Computed values

According to r²SCAN+U+rVV10, CrBF4Cl in C2/m has a mean Cr Bader volume of 12.3 Å3, a mean B Bader volume of 1.0 Å3, a mean Cl Bader volume of 29.8 Å3 and a mean F Bader volume of 14.6 Å3.

According to r²SCAN, Rh6FeCr in P4/mmm has a mean Cr Bader volume of 9.5 Å3, a mean Fe Bader volume of 10.0 Å3 and a mean Rh Bader volume of 14.8 Å3.

According to r²SCAN+rVV10, VCr4Te8 in P-3m1 has a mean Cr Bader volume of 12.2 Å3, a mean V Bader volume of 11.7 Å3 and a mean Te Bader volume of 33.5 Å3.

According to r²SCAN, Rh3NiSr2As4 in P-4m2 has a mean Sr Bader volume of 17.4 Å3, a mean Ni Bader volume of 14.6 Å3, a mean Rh Bader volume of 19.4 Å3 and a mean As Bader volume of 19.6 Å3.